First-principles data

Formula & Space group & Functional & Result \\
\hline
Ti2CN & R-3m & G0W0 from r2SCAN & G0W0 electron lifetime at 2 eV 6.2 fs; inelastic mean free path of electrons at 2 eV from one-shot GW 2.0 nm; inelastic mean free path of electrons at 5 eV from one-shot GW 0.6 nm; τh at 2 eV (G₀W₀) 13.3 fs; inelastic scattering length of holes at 2 eV in the G0W0 approximation 7.7 nm \\
Sc6As3Se2S & C2/m & r²SCAN & modulus of elasticity in shear 60.6 GPa; Young's modulus 149 GPa; Poisson coefficient 0.23; crystallographic density Dx 4.72 g/cm³; bulk modulus 90.3 GPa; universal elastic anisotropy (AU) 0.44 \\